r²SCAN+U predicts that Fe2VO5 [Cmc21] has a net moment of 0.00 μB/formula unit.
r²SCAN gives MgV2Rh5Pd4 [Pmm2] a net moment of 0.00 μB/formula unit.
r²SCAN gives orthorhombic RuRb₂As₂ [Ibam, #72] a net moment of 0.00 μB/formula unit.
r²SCAN gives tetragonal Cu₂NiPd₃ [P4/mmm, #123] a net moment of 1.45 μB/formula unit.
r²SCANh gives cubic NiScAs [F4̄3m, #216] a net moment of 0.00 μB/formula unit.
r²SCAN gives WCoSi [Cmcm] a net moment of 0.00 μB/formula unit.
r²SCAN+rVV10 gives triclinic TcBi₇Sb₂₄Se₄₈ [P1, #1] a net moment of 0.00 μB/formula unit.
r²SCAN predicts that half-Heusler BiNiY has a net moment of 0.00 μB/formula unit.
r²SCAN+rVV10 gives orthorhombic Ag₂EuGeSe₄ [I222, #23] a net moment of 0.00 μB/formula unit.
MS2 predicts that rhombohedral potassium hexafluororuthenate(V) (KRuF₆) [R3̄, #148] (remark: other calculations of this phase find no net moment) has a net moment of 3.00 μB/formula unit.
r²SCAN gives calcite-type zinc carbonate a net moment of 0.00 μB/formula unit.
r²SCAN gives orthorhombic Zn₂Co₃Ta [Cmmm, #65] a net moment of 0.00 μB/formula unit.
r²SCAN predicts that NaLi3(NO3)4 [R32] has a net moment of 0.00 μB/formula unit.
r²SCAN predicts that trigonal BeNa₂H₄ [P3̄m1, #164] has a net moment of 0.00 μB/formula unit.
r²SCAN gives cubic GaTaZr₂ [Fm3̄m, #225] a net moment of 0.73 μB/formula unit.
r²SCAN predicts that hexagonal CoTc₃ [P6₃/mmc, #194] (remark: the magnetic order is undecided) has a net moment of 0.61 μB/formula unit.
r²SCAN+rVV10 gives tetragonal ZnNbTi₂ [I4/mmm, #139] (remark: the magnetic order is undecided) a net moment of 0.00 μB/formula unit.
r²SCAN+rVV10 gives Bi2GaTe2Br5 [P-1] a net moment of 0.00 μB/formula unit.
PBEsol gives cubic NiRuMnGe [F4̄3m, #216] a net moment of 4.20 μB/formula unit.
HSE06 predicts that trigonal Ti₅TaC₄ [P3m1, #156] (remark: another spin order may be lower) has a net moment of 1.06 μB/formula unit.
r²SCAN predicts that hexagonal Co₆MoTa [P6̄m2, #187] has a net moment of 0.00 μB/formula unit.
r²SCAN+rVV10 predicts that Cu2BeGeTe4 [I-42m] has a net moment of 0.00 μB/formula unit.
RPBE predicts that hexagonal CoFe₂Mn [P6̄m2, #187] (remark: doubtful; another spin order may be lower) has a net moment of 3.02 μB/formula unit.
r²SCAN+rVV10 gives CuScSnS3 [Pnma] a net moment of 0.00 μB/formula unit.